r²SCAN predicts that MnSbSe (P21/c) has a DOS at the Fermi level of 0.24 per eV per atom. r²SCAN predicts that Hf2Zr3In (Pmc21) has a DOS at the Fermi level of 0.93 per eV per atom. r²SCAN predicts that CaPdGa3 (I4mm) has a DOS at the Fermi level of 0.37 per eV per atom. r²SCAN predicts that MnCoGe (P-62m) has a DOS at the Fermi level of 0.43 per eV per atom. r²SCAN predicts that Sr3RhN3 (P63/m) has a DOS at the Fermi level of 0.45 per eV per atom. r²SCAN predicts that Zr2CuAs3 (P-4m2) has a DOS at the Fermi level of 0.29 per eV per atom. r²SCAN gives Hf6PdSn2 (P-62m) a DOS at the Fermi level of 0.61 per eV per atom. r²SCAN gives Ti6NiSb2 (P-62m) a DOS at the Fermi level of 0.65 per eV per atom. r²SCAN gives CuSnAs2 (Pmn21) a DOS at the Fermi level of 0.44 per eV per atom. r²SCAN predicts that SrCaZn3 (Cmcm) has a DOS at the Fermi level of 0.73 per eV per atom. r²SCAN predicts that VMo4Si3 (I4/mcm) has a DOS at the Fermi level of 0.54 per eV per atom. r²SCAN gives V7Al (R-3m) a DOS at the Fermi level of 1.19 per eV per atom. r²SCAN gives Mn21Ga2C6 (C2) a DOS at the Fermi level of 0.51 per eV per atom. r²SCAN predicts that CaSn3 (Pm-3m) has a DOS at the Fermi level of 0.24 per eV per atom. r²SCAN predicts that Sc2Pt2Zn (Immm) has a DOS at the Fermi level of 0.68 per eV per atom. r²SCAN predicts that CuAlSe2 (R3m) has a DOS at the Fermi level of 0.043 per eV per atom.